DFT results

formula & space group & case & method & result & experimental value \\
\hline
Mg$_{2}$Pd$_{2}$Sn & #164 & - & r2SCAN & formation enthalpy -0.6 eV per atom & - \\
RuZr$_{3}$N$_{4}$ & #139 & at the lattice parameters of HfZr$_{3}$N$_{4}$ & PBEsol & electronic DOS in a window of about ±0.2 eV centered on the Fermi energy 0.437 states/eV per atom & - \\
digold sulfide & #224 & 2 GPa & PBE+D4 & m$_{h}$* (harmonic average over directions) 0.398 m_0 & - \\
2D layered perovskite caesium antimony iodide & - & - & r²SCAN+rVV10 & ρ$_{calc}$ 4.69 g/cm³; energy relative to competing phases -46 meV per atom; cohesive energy 2.53 eV per atom & - \\
B1 scandium monoselenide & - & - & isotropic Eliashberg theory in PBEsol & T$_{c}$ (isotropic Migdal–Eliashberg) 7.6 K & - \\
AgPbI$_{3}$ & #11 & - & r²SCAN+rVV10 & ρ$_{calc}$ 5.99 g/cm³; energy relative to competing phases 10 meV per atom; cohesive energy 2.66 eV per atom & - \\
Ir$_{3}$Pt$_{2}$B & #160 & - & r2SCAN & V/N 13 Å³/atom & - \\
Li & Im-3m & - & PET-OMAD-S (machine-learned potential) & modulus of rigidity (Hill average) 3.24 GPa; Young's modulus (Voigt–Reuss–Hill average) 9.00 GPa; C11 13.54 GPa; C12 13.12 GPa; C44 9.83 GPa; ω$_{max}$(Γ) of the simulation cell 320.3 cm^-1 & shear modulus = 4.2 GPa (β (bcc, A2)), Young's modulus = 11.4 GPa (β (bcc, A2)), C11 = 13.5 GPa (bcc, 298 K), C12 = 11.44 GPa (bcc, single crystal, 298 K), C44 = 8.8 GPa (300 K) \\